Calculated properties

- Li₂PdF₃Br [Amm2]: DFT-PBEsol lowest zone-center optical phonon frequency (negative if imaginary) -50.46 cm⁻¹